Task: estimate the r²SCAN+U result for Ba2CoF6 (P-1).
Answer: isochoric heat capacity (50 K) 54.0 J/(mol K), isochoric heat capacity (100 K) 120.6 J/(mol K), isochoric heat capacity (200 K) 181.8 J/(mol K), isochoric heat capacity (298 K) 202.5 J/(mol K), isochoric heat capacity (600 K) 218.7 J/(mol K) and isochoric heat capacity (1000 K) 222.3 J/(mol K)

Task: estimate the r²SCAN result for BaMn2Sn2 intermetallic (I4/mmm, no. 139).
Answer: isochoric heat capacity (50 K) 56.0 J/(mol K), isochoric heat capacity (100 K) 96.5 J/(mol K), isochoric heat capacity (200 K) 116.5 J/(mol K), isochoric heat capacity (298 K) 121.0 J/(mol K), isochoric heat capacity (600 K) 123.5 J/(mol K) and isochoric heat capacity (1000 K) 124.5 J/(mol K)

Q: What does r²SCAN+U give for PtMnTeO6 (P-31c, no. 163)?
A: The isochoric heat capacity (50 K) is 22.5 J/(mol K), the isochoric heat capacity (100 K) is 62.1 J/(mol K), the isochoric heat capacity (200 K) is 125.1 J/(mol K), the isochoric heat capacity (298 K) is 163.8 J/(mol K), the isochoric heat capacity (600 K) is 205.2 J/(mol K) and the isochoric heat capacity (1000 K) is 216.9 J/(mol K).

Q: What does r²SCAN give for the copper chromium hafnium sulfide Cu2Cr3HfS8 (Pmna, no. 53)?
A: The isochoric heat capacity (50 K) is 60 J/(mol K), the isochoric heat capacity (100 K) is 161 J/(mol K), the isochoric heat capacity (200 K) is 273 J/(mol K), the isochoric heat capacity (298 K) is 311 J/(mol K), the isochoric heat capacity (600 K) is 339 J/(mol K) and the isochoric heat capacity (1000 K) is 346 J/(mol K).

Task: estimate the r²SCAN result for the vanadium silicide V6Si5 (Ibam, no. 72).
Answer: isochoric heat capacity (50 K) 19 J/(mol K), isochoric heat capacity (100 K) 91 J/(mol K), isochoric heat capacity (200 K) 191 J/(mol K), isochoric heat capacity (298 K) 230 J/(mol K), isochoric heat capacity (600 K) 262 J/(mol K) and isochoric heat capacity (1000 K) 270 J/(mol K)

Task: estimate the r²SCAN+U result for the barium cobalt tin oxide BaCo2Sn2O7 (C2/m, no. 12).
Answer: isochoric heat capacity (50 K) 40 J/(mol K), isochoric heat capacity (100 K) 112 J/(mol K), isochoric heat capacity (200 K) 200 J/(mol K), isochoric heat capacity (298 K) 242 J/(mol K), isochoric heat capacity (600 K) 282 J/(mol K) and isochoric heat capacity (1000 K) 293 J/(mol K)

Task: estimate the r²SCAN result for FePdOTe (P4/nmm).
Answer: isochoric heat capacity (50 K) 32.0 J/(mol K), isochoric heat capacity (100 K) 60.0 J/(mol K), isochoric heat capacity (200 K) 82.8 J/(mol K), isochoric heat capacity (298 K) 90.8 J/(mol K), isochoric heat capacity (600 K) 97.2 J/(mol K) and isochoric heat capacity (1000 K) 98.8 J/(mol K)

Q: What does r²SCAN give for ZnRh2O4 (Fd-3m)?
A: The isochoric heat capacity (50 K) is 13.3 J/(mol K), the isochoric heat capacity (100 K) is 43.4 J/(mol K), the isochoric heat capacity (200 K) is 97.3 J/(mol K), the isochoric heat capacity (298 K) is 128.8 J/(mol K), the isochoric heat capacity (600 K) is 161.0 J/(mol K) and the isochoric heat capacity (1000 K) is 169.4 J/(mol K).

Task: estimate the r²SCAN result for the zirconium iron nickel antimonide Zr2FeNiSb2 (R3m, no. 160).
Answer: isochoric heat capacity (50 K) 31.2 J/(mol K), isochoric heat capacity (100 K) 87.6 J/(mol K), isochoric heat capacity (200 K) 129.0 J/(mol K), isochoric heat capacity (298 K) 139.8 J/(mol K), isochoric heat capacity (600 K) 147.0 J/(mol K) and isochoric heat capacity (1000 K) 148.8 J/(mol K)

Task: estimate the r²SCAN result for the copper tin fluoride Cu2SnF8 (C2/m, no. 12).
Answer: isochoric heat capacity (50 K) 52 J/(mol K), isochoric heat capacity (100 K) 120 J/(mol K), isochoric heat capacity (200 K) 197 J/(mol K), isochoric heat capacity (298 K) 231 J/(mol K), isochoric heat capacity (600 K) 262 J/(mol K) and isochoric heat capacity (1000 K) 270 J/(mol K)

Q: What does r²SCAN give for La2O2Se (P6_3/mmc, no. 194)?
A: The isochoric heat capacity (50 K) is 29.5 J/(mol K), the isochoric heat capacity (100 K) is 66.5 J/(mol K), the isochoric heat capacity (200 K) is 100.0 J/(mol K), the isochoric heat capacity (298 K) is 112.0 J/(mol K), the isochoric heat capacity (600 K) is 121.0 J/(mol K) and the isochoric heat capacity (1000 K) is 123.5 J/(mol K).

Q: What does r²SCAN give for Ba3YB3O9 (R-3, no. 148)?
A: The isochoric heat capacity (50 K) is 66 J/(mol K), the isochoric heat capacity (100 K) is 149 J/(mol K), the isochoric heat capacity (200 K) is 230 J/(mol K), the isochoric heat capacity (298 K) is 277 J/(mol K), the isochoric heat capacity (600 K) is 349 J/(mol K) and the isochoric heat capacity (1000 K) is 378 J/(mol K).

Q: What does r²SCAN give for Ruddlesden–Popper TiLaNaO4?
A: The isochoric heat capacity (50 K) is 28.7 J/(mol K), the isochoric heat capacity (100 K) is 70.7 J/(mol K), the isochoric heat capacity (200 K) is 118.3 J/(mol K), the isochoric heat capacity (298 K) is 141.4 J/(mol K), the isochoric heat capacity (600 K) is 163.8 J/(mol K) and the isochoric heat capacity (1000 K) is 170.8 J/(mol K).

Q: What does r²SCAN give for the lanthanum rhodium silicide LaRhSi2 (Cmcm, no. 63)?
A: The isochoric heat capacity (50 K) is 26.0 J/(mol K), the isochoric heat capacity (100 K) is 56.8 J/(mol K), the isochoric heat capacity (200 K) is 83.6 J/(mol K), the isochoric heat capacity (298 K) is 92.0 J/(mol K), the isochoric heat capacity (600 K) is 97.6 J/(mol K) and the isochoric heat capacity (1000 K) is 99.2 J/(mol K).

Q: What does r²SCAN give for the hafnium sulfide HfS2 (Fd-3m, no. 227)?
A: The isochoric heat capacity (50 K) is 17.4 J/(mol K), the isochoric heat capacity (100 K) is 38.1 J/(mol K), the isochoric heat capacity (200 K) is 60.6 J/(mol K), the isochoric heat capacity (298 K) is 67.8 J/(mol K), the isochoric heat capacity (600 K) is 72.9 J/(mol K) and the isochoric heat capacity (1000 K) is 74.1 J/(mol K).

Task: estimate the r²SCAN+U result for Mn2PO4Cl (Pna2_1, no. 33).
Answer: isochoric heat capacity (50 K) 31.2 J/(mol K), isochoric heat capacity (100 K) 76.0 J/(mol K), isochoric heat capacity (200 K) 122.4 J/(mol K), isochoric heat capacity (298 K) 147.2 J/(mol K), isochoric heat capacity (600 K) 179.2 J/(mol K) and isochoric heat capacity (1000 K) 191.2 J/(mol K)

Task: estimate the r²SCAN result for Cu2SiS3 (Fdd2, no. 43).
Answer: isochoric heat capacity (50 K) 34.2 J/(mol K), isochoric heat capacity (100 K) 72.0 J/(mol K), isochoric heat capacity (200 K) 114.0 J/(mol K), isochoric heat capacity (298 K) 130.2 J/(mol K), isochoric heat capacity (600 K) 144.0 J/(mol K) and isochoric heat capacity (1000 K) 147.6 J/(mol K)

Task: estimate the r²SCAN result for zinc-blende AlP (F-43m).
Answer: isochoric heat capacity (50 K) 5.0 J/(mol K), isochoric heat capacity (100 K) 16.0 J/(mol K), isochoric heat capacity (200 K) 33.2 J/(mol K), isochoric heat capacity (298 K) 40.8 J/(mol K), isochoric heat capacity (600 K) 47.4 J/(mol K) and isochoric heat capacity (1000 K) 49.0 J/(mol K)
Experiment gives it a heat capacity of 42 J/(mol K) (298 K).

Task: estimate the r²SCAN+U result for the cobalt platinum oxide CoPt3O6 (Cmmm, no. 65).
Answer: isochoric heat capacity (50 K) 27 J/(mol K), isochoric heat capacity (100 K) 72 J/(mol K), isochoric heat capacity (200 K) 138 J/(mol K), isochoric heat capacity (298 K) 180 J/(mol K), isochoric heat capacity (600 K) 227 J/(mol K) and isochoric heat capacity (1000 K) 241 J/(mol K)

Q: What does r²SCAN give for the strontium zinc phosphide SrZn2P2 (P-3m1, no. 164)?
A: The isochoric heat capacity (50 K) is 33.5 J/(mol K), the isochoric heat capacity (100 K) is 74.0 J/(mol K), the isochoric heat capacity (200 K) is 106.0 J/(mol K), the isochoric heat capacity (298 K) is 115.5 J/(mol K), the isochoric heat capacity (600 K) is 122.5 J/(mol K) and the isochoric heat capacity (1000 K) is 124.0 J/(mol K).

Q: What does r²SCAN+rVV10 give for Na2MnTe2 (Ibam)?
A: The isochoric heat capacity (50 K) is 56.0 J/(mol K), the isochoric heat capacity (100 K) is 96.0 J/(mol K), the isochoric heat capacity (200 K) is 116.0 J/(mol K), the isochoric heat capacity (298 K) is 120.5 J/(mol K), the isochoric heat capacity (600 K) is 123.5 J/(mol K) and the isochoric heat capacity (1000 K) is 124.5 J/(mol K).

Q: What does r²SCAN+rVV10 give for CaAl2Si2-type Cd2BaAs2?
A: The isochoric heat capacity (50 K) is 59.5 J/(mol K), the isochoric heat capacity (100 K) is 98.5 J/(mol K), the isochoric heat capacity (200 K) is 117.0 J/(mol K), the isochoric heat capacity (298 K) is 121.0 J/(mol K), the isochoric heat capacity (600 K) is 124.0 J/(mol K) and the isochoric heat capacity (1000 K) is 124.5 J/(mol K).

Task: estimate the r²SCAN result for CdLi2SiO4 (Pmn2_1, no. 31).
Answer: isochoric heat capacity (50 K) 19.2 J/(mol K), isochoric heat capacity (100 K) 48.0 J/(mol K), isochoric heat capacity (200 K) 104.0 J/(mol K), isochoric heat capacity (298 K) 138.4 J/(mol K), isochoric heat capacity (600 K) 178.4 J/(mol K) and isochoric heat capacity (1000 K) 191.2 J/(mol K)

Task: estimate the r²SCAN result for calcite LuBO3 (R-3c, no. 167).
Answer: isochoric heat capacity (50 K) 15.0 J/(mol K), isochoric heat capacity (100 K) 36.0 J/(mol K), isochoric heat capacity (200 K) 64.0 J/(mol K), isochoric heat capacity (298 K) 81.0 J/(mol K), isochoric heat capacity (600 K) 106.5 J/(mol K) and isochoric heat capacity (1000 K) 117.0 J/(mol K)